Computed values

tetragonal KN3 (I4/mcm)
functional: MACE-MPA-0 (machine-learned potential)
cell volume (Z = 4): 284.6 Å³

monoclinic BaHfGeO₅ (C2/c, #15)
functional: r2SCAN meta-GGA
conventional cell volume (32 atoms): 475.5 Å³

hexagonal Ba₃V₂O₃S₄ (P6₃, #173)
functional: r2SCAN+rVV10
unit cell volume: 526.3 Å³
number of formula units Z: 2

orthorhombic HfCoNiSi₂ (Cmme, #67)
functional: PET-OMat-S (machine-learned potential)
conventional cell volume (Z = 4): 268.8 Å³

tetragonal UPb (I4₁/amd, #141)
functional: DFT-LDA
cell volume V: 197.6 Å³
number of atoms in the cell: 8

MoSn2SSe5 (P3m1)
functional: rev-vdW-DF2
conventional cell volume: 213.6 Å³
number of atoms in the cell: 9
volume per atom: 23.74 Å³

tetragonal Pd₁₂InGa₃ (P4/mmm, #123)
functional: r2SCAN meta-GGA
unit cell volume (16 atoms): 239.8 Å³
volume per atom: 14.99 Å³

chalcopyrite MgSiAs₂
functional: PBEsol0
cell volume V (16 atoms): 365.7 Å³

tetragonal Rb₂FeO₂ (I4/mmm, #139)
functional: r2SCAN meta-GGA
volume of the conventional unit cell (10 atoms): 226.6 Å³

Rb2Ga2Se3S (P1)
functional: r2SCAN-L
unit cell volume (8 atoms): 249.2 Å³

tetragonal TiTa₂Ru₃ (P4/mmm, #123)
functional: PET-OMAD-S (machine-learned potential)
unit cell volume: 90.02 Å³
number of formula units Z: 1

cubic InN
functional: DFT (PBEsol)
volume of the unit cell (Z = 4): 124.4 Å³
volume per atom: 15.55 Å³